Calculated properties

## AgCoF5 (space group C2/m)
HSE06 hybrid DFT results
sizes of the largest moments within atomic spheres (Co): 3.15 μB
sizes of the largest moments within atomic spheres (Ag): 0.62 μB

## C6H8Te4 (space group P1), at 4 GPa
rVV10 results
hole mass (harmonic mean over directions): 0.771 m_e